Computed values

MgTaCo2 (P4/mmm), +1.6% biaxial strain in the (001) plane, other dimensions held by r²SCAN -> lowest optical phonon at the zone centre (negative if imaginary) 146.9 cm⁻¹
Cu2 Ni3 Y1 (No. 191) by MACE-MPA-0 (machine-learned potential) -> lowest optical phonon at the zone centre (negative if imaginary) 59.84 cm⁻¹
Cu1 W2 (No. 164) by HISS+SOC -> lowest optical phonon at the zone centre (negative if imaginary) 75.06 cm⁻¹
Au1 La4 Ru1 (No. 65) by GGA-PBEsol -> lowest optical phonon at the zone centre (negative if imaginary) -30.05 cm⁻¹
Hg1 S2 Te2 Zn3 (No. 160) by Stillinger-Weber (force field) -> lowest optical phonon at the zone centre (negative if imaginary) 36.43 cm⁻¹
LuGe2TaO8 (I-4) by PET-MAD-S 1.6 (machine-learned potential) -> lowest optical phonon at the zone centre (negative if imaginary) 133.8 cm⁻¹, mean lattice thermal conductivity at 300 K 7.390 W/(m K), lattice thermal conductivity across the c axis at 300 K 8.565 W/(m K), lattice thermal conductivity along the c axis at 300 K 5.038 W/(m K), mean lattice thermal conductivity at 300 K with a single isotope of each element 7.428 W/(m K)
C6H9AlF3NO (No. 14) by SevenNet-l3i5+D3(BJ) (machine-learned potential) -> lowest optical phonon at the zone centre (negative if imaginary) 24.50 cm⁻¹
Cd1 Mg4 O5 (No. 12) by r²SCAN -> lowest optical phonon at the zone centre (negative if imaginary) 136.7 cm⁻¹, mean lattice thermal conductivity at 300 K 8.404 W/(m K), mean lattice thermal conductivity at 300 K with a single isotope of each element 8.611 W/(m K)
C1 Hf1 Si1 Sn1 (No. 160), on the lattice of GeSiCSn by PET-OMat-S (machine-learned potential) -> lowest optical phonon at the zone centre (negative if imaginary) -76.09 cm⁻¹
K1 Rb1 S1 (No. 129) by r²SCAN -> lowest optical phonon at the zone centre (negative if imaginary) 45.97 cm⁻¹
Fe1 Ni5 (No. 65), on the lattice of PdNi5 by r²SCAN -> lowest optical phonon at the zone centre (negative if imaginary) 169.4 cm⁻¹
Ni1 Pt1 (No. 166) by r²SCAN -> lowest optical phonon at the zone centre (negative if imaginary) 130.2 cm⁻¹
Ag5 Ti1 (No. 123) by EAM (force field) -> lowest optical phonon at the zone centre (negative if imaginary) 55.07 cm⁻¹
Al2 Mo1 Pt1 (No. 123), on the lattice of MoCuAl2 by HISS (remark: doubtful: differences from other cells or methods may come from unequal k-meshes, smearings or other settings) -> lowest optical phonon at the zone centre (negative if imaginary) 122.5 cm⁻¹
Au1 Cd1 Ga1 La1 (No. 216) by r²SCAN -> lowest optical phonon at the zone centre (negative if imaginary) 74.40 cm⁻¹
C1 Li1 N1 O1 (No. 63) by r²SCAN -> lowest optical phonon at the zone centre (negative if imaginary) 31.35 cm⁻¹, mean electronic relative permittivity 2.676, long-wavelength refractive index (mean over directions) 1.636
Br4 S3 Se1 Zn4 (No. 1) by PET-MAD-S 1.6+D3(BJ) (machine-learned potential) -> lowest optical phonon at the zone centre (negative if imaginary) 40.82 cm⁻¹
Ge1 O4 Ti1 (No. 119), -2.4% biaxial strain in the (110) plane by HSE -> lowest optical phonon at the zone centre (negative if imaginary) 187.6 cm⁻¹
C1 Hf2 Zr2 (No. 123) by SevenNet-0 (machine-learned potential) -> lowest optical phonon at the zone centre (negative if imaginary) 64.03 cm⁻¹
MgAl2Te4 (R-3m) by rev-vdW-DF2 -> lowest optical phonon at the zone centre (negative if imaginary) 29.13 cm⁻¹, mean lattice thermal conductivity at 300 K 4.891 W/(m K), lattice thermal conductivity across the c axis at 300 K 6.870 W/(m K), lattice thermal conductivity along the c axis at 300 K 0.932 W/(m K), mean lattice thermal conductivity at 300 K with a single isotope of each element 5.096 W/(m K)
Ga1 In1 O7 Zn4 (No. 194), -3.6% biaxial strain in the (11-20) plane by r²SCAN -> lowest optical phonon at the zone centre (negative if imaginary) 22.79 cm⁻¹, mean electronic relative permittivity 4.114, long-wavelength refractive index (mean over directions) 2.028
Al2 Sc1 Si1 (No. 139) by GGA-PBEsol -> lowest optical phonon at the zone centre (negative if imaginary) 107.8 cm⁻¹, resistivity from phonons at 300 K (in the basal plane) 9.565 μΩ cm, resistivity from phonons at 300 K (along c) 10.14 μΩ cm, electron-phonon coupling constant λ 0.278, electrons' mean free path at 300 K 15.62 nm
As3 Cd2 K1 Mg2 (No. 166) by r²SCAN -> lowest optical phonon at the zone centre (negative if imaginary) 44.87 cm⁻¹
TiCu2Al (Fm-3m), +3% uniaxial strain along [110], other dimensions held by HSE -> lowest optical phonon at the zone centre (negative if imaginary) 127.9 cm⁻¹